Calculated properties

Task: estimate the r2SCAN+rVV10 result for TaOI2Br (space group C2/m, No. 12).
Answer: shortest Ta–O bond length 1.93 Å, shortest Ta–Br bond length 2.44 Å and shortest Ta–I bond length 2.66 Å

Task: estimate the HSE06 with spin–orbit coupling result for the InxAl1−xP (x = 0.3125)/Ge heterojunction (substrate: Ge(110)) (remark: this method failed a lab check: barrier for electrons).
Answer: electron barrier from In0.3125Al0.6875P into Ge -0.0319 eV